Calculated properties

| Formula | Space group | experimental value | Method | Result |
|---|---|---|---|---|
| triclinic GaInZnSeS3 | P1, No. 1 | - | DFT (r2SCAN) | G-modulus 24.0 GPa; modulus of elasticity 60.6 GPa; Poisson coefficient 0.27; density 4.27 g/cm³; bulk modulus 42.8 GPa; universal elastic anisotropy index 1.1 |
| triclinic C12H16F4O4 | P-1, No. 2 | - | r²SCAN+rVV10 | G-modulus 8.7 GPa; modulus of elasticity 21.6 GPa; Poisson coefficient 0.25; density 1.68 g/cm³; bulk modulus 14.1 GPa; universal elastic anisotropy index 1.1 |
| tetragonal MnAg2SiSe4 | I-42m, No. 121 | - | r²SCAN+rVV10 | G-modulus 13.1 GPa; modulus of elasticity 36.5 GPa; Poisson coefficient 0.40; density 5.22 g/cm³; bulk modulus 58.2 GPa; universal elastic anisotropy index 0.51 |
| Bi3SBr7 | P3m1 | - | r²SCAN+D4 | G-modulus 8 GPa; modulus of elasticity 20 GPa |
| RbCr3S5 | C2/m | - | DFT (r2SCAN) | G-modulus 38.1 GPa; modulus of elasticity 93.9 GPa; Poisson coefficient 0.23; density 3.78 g/cm³; bulk modulus 56.4 GPa; universal elastic anisotropy index 0.49 |
| cubic AuPd6Fe | Fm-3m, No. 225 | - | DFT (r2SCAN) | G-modulus 56 GPa; modulus of elasticity 153 GPa |
| Ba4CoRe2O12 | R-3m | - | r²SCAN+U | G-modulus 51.9 GPa; modulus of elasticity 134 GPa; Poisson coefficient 0.29; density 7.43 g/cm³; bulk modulus 107 GPa; universal elastic anisotropy index 0.55 |
| CuNbO3 | C2/m | - | DFT (r2SCAN) | G-modulus 23 GPa; modulus of elasticity 65 GPa |
| HfWCo2Si2 | P-4m2 | - | DFT (r2SCAN) | G-modulus 116 GPa; modulus of elasticity 292 GPa |
| monoclinic Fe2As3S | Pm, No. 6 | - | DFT (r2SCAN) | G-modulus 102 GPa; modulus of elasticity 238 GPa; Poisson coefficient 0.17; density 6.81 g/cm³; bulk modulus 111 GPa; universal elastic anisotropy index 1.4 |
| cubic PdFe4Ta | F-43m, No. 216 | - | DFT (r2SCAN) | G-modulus 98.4 GPa; modulus of elasticity 253 GPa; Poisson coefficient 0.29; density 10.8 g/cm³; bulk modulus 198 GPa; universal elastic anisotropy index 0.30 |
| orthorhombic In4NiPr | Cmcm, No. 63 | - | DFT (r2SCAN) | G-modulus 36 GPa; modulus of elasticity 92 GPa |
| orthorhombic PtCuLa4Ba2O10 | Cmmm, No. 65 | - | r²SCAN+U | G-modulus 53 GPa; modulus of elasticity 140 GPa |
| orthorhombic GaPtY | Pnma, No. 62 | - | DFT (r2SCAN) | G-modulus 35 GPa; modulus of elasticity 95 GPa |
| inverse perovskite SnYb3O | - | - | r²SCAN+rVV10 | G-modulus 55 GPa; modulus of elasticity 132 GPa |
| RuSb16Si16Te47 | P1 | - | r²SCAN+rVV10 | G-modulus 14 GPa; modulus of elasticity 36 GPa |
| SrLaAg2 | P4/mmm | - | DFT (r2SCAN) | G-modulus 16.8 GPa; modulus of elasticity 44.0 GPa; Poisson coefficient 0.31; density 6.36 g/cm³; bulk modulus 38.9 GPa; universal elastic anisotropy index 0.29 |
| perovskite FeYO3 | - | - | r²SCAN+U | G-modulus 91 GPa; modulus of elasticity 236 GPa |
| cubic Ni7GeSi16 | Fm-3m, No. 225 | - | DFT (r2SCAN) | G-modulus 36 GPa; modulus of elasticity 100 GPa |
| orthorhombic AlSc3Ge2 | Immm, No. 71 | - | DFT (r2SCAN) | G-modulus 65.2 GPa; modulus of elasticity 159 GPa; Poisson coefficient 0.22; density 4.42 g/cm³; bulk modulus 93.0 GPa; universal elastic anisotropy index 0.52 |
| rhombohedral PtRu | R-3m, No. 166 | - | DFT (r2SCAN) | G-modulus 128 GPa; modulus of elasticity 335 GPa; Poisson coefficient 0.31; density 17 g/cm³; bulk modulus 289 GPa; universal elastic anisotropy index 0.81 |
| tetragonal VLuGe | I4/mmm, No. 139 | - | DFT (r2SCAN) | G-modulus 66 GPa; modulus of elasticity 160 GPa |
| hexagonal AlTa16C8As7 | P-6m2, No. 187 | - | DFT (r2SCAN) | G-modulus 135 GPa; modulus of elasticity 337 GPa |
| tetragonal CoYC | P4_2/mmc, No. 131 | - | DFT (r2SCAN) | G-modulus 68.3 GPa; modulus of elasticity 175 GPa; Poisson coefficient 0.28; density 5.79 g/cm³; bulk modulus 134 GPa; universal elastic anisotropy index 1.3 |
| orthorhombic NbCu2KS4 | Ama2, No. 40 | - | r²SCAN+rVV10 | G-modulus 13 GPa; modulus of elasticity 34 GPa |
| trigonal ZnCu2 | P-3m1, No. 164 | ZnCu2 (phase not stated): Young's modulus = 99.665 GPa (transverse vibrations) | DFT (r2SCAN) | G-modulus 46 GPa; modulus of elasticity 124 GPa |
| orthorhombic RhYSi2 | Cmcm, No. 63 | - | DFT (r2SCAN) | G-modulus 42.2 GPa; modulus of elasticity 114 GPa; Poisson coefficient 0.36; density 5.83 g/cm³; bulk modulus 131 GPa; universal elastic anisotropy index 0.32 |
| orthorhombic Pt4CrTi | Pmmm, No. 47 | - | DFT-PBEsol | G-modulus 112 GPa; modulus of elasticity 291 GPa |
| PtSi4P4 | P1 | - | DFT (r2SCAN) | G-modulus 67.8 GPa; modulus of elasticity 168 GPa; Poisson coefficient 0.24; density 4.44 g/cm³; bulk modulus 106 GPa; universal elastic anisotropy index 0.77 |
| triclinic C20H30N8O8 | P-1, No. 2 | - | r²SCAN+rVV10 | G-modulus 4.9 GPa; modulus of elasticity 12.9 GPa; Poisson coefficient 0.32; density 1.44 g/cm³; bulk modulus 10.5 GPa; universal elastic anisotropy index 3.6 |
| cubic Sr3N2 | Ia-3, No. 206 | - | DFT (r2SCAN) | G-modulus 23.7 GPa; modulus of elasticity 62.1 GPa; Poisson coefficient 0.31; density 4.20 g/cm³; bulk modulus 54.8 GPa; universal elastic anisotropy index 0.03 |
| rhombohedral Cr4Cu3S8 | R3m, No. 160 | - | DFT (r2SCAN) | G-modulus 38.1 GPa; modulus of elasticity 99.7 GPa; Poisson coefficient 0.31; density 4.26 g/cm³; bulk modulus 85.9 GPa; universal elastic anisotropy index 0.26 |